Calculated properties

The (1 1 1) surface plane of intermetallic Ho2Pt2Cd3 [Cmmm, no. 65] was studied in r²SCAN, where its surface energy equals 0.88 J/m². Nb3Mn8Ga [R3m] was studied in r²SCAN, where its electrons per atom (filled shells, Ga 4p) equals 2.7 and its band centre from the Fermi level (filled shells, Ga 4p) equals -3.39 eV. Within r²SCAN+SOC, lithium strontium cobalt oxide (Li2SrCoO4) [I-42m, no. 121] is found to have a spin magnetisation of 0.62 T. Ba2ScBiO6 [R-3] was studied in optB88-vdW, where its volume equals 15.0 Å³ per atom. Within r²SCAN+rVV10, AuF2 [Cmce] is found to have a vibrational free energy (50 K) of 37 meV/atom, a vibrational free energy (100 K) of 33 meV/atom, a vibrational free energy (200 K) of 13 meV/atom, a vibrational free energy (298 K) of -16 meV/atom, a vibrational free energy (600 K) of -147 meV/atom and a vibrational free energy (1000 K) of -380 meV/atom. Within r²SCAN, intermetallic MnBe3 [Pmm2, no. 25] is found to have a shear modulus of 145 GPa and a Young's modulus of 301 GPa. Within r²SCAN, intermetallic CrRuPd6 [P4/mmm, no. 123] (remark: doubtful; without LO-TO splitting) is found to have a highest zone-center phonon of 215 cm⁻¹. CaAu2Si2 [I4/mmm] was studied in r²SCAN, where its formation energy equals -0.51 eV per atom.